First-principles data

## IrBiS in P213
GW (G₀W₀@r²SCAN) results
calculated band gap: 1.5 eV

## Cs2NaAlAs2 in Ibam
HSE06 hybrid DFT results
calculated band gap: 2.1 eV

## Pt<sub>3</sub>TaTi<sub>2</sub> in Imma
r2SCAN meta-GGA results
calculated band gap: 0.0 eV

## La2YScO6 in P21/c
HSE06 hybrid DFT results
calculated band gap: 6.1 eV

## NpRb<sub>2</sub>SbTe<sub>4</sub> in P2/m
HSE06 hybrid DFT results
calculated band gap: 1.6 eV

## SrCs<sub>2</sub>O<sub>2</sub> in Ibam
G0W0 with spin-orbit coupling results
calculated band gap: 3.8 eV

## TiVSi<sub>4</sub> in F222
HSE06 hybrid DFT results
calculated band gap: 0.0 eV

## Al<sub>2</sub>Ca<sub>4</sub>Si<sub>2</sub>O<sub>11</sub> in C2
GW (G₀W₀@r²SCAN) results
calculated band gap: 7.8 eV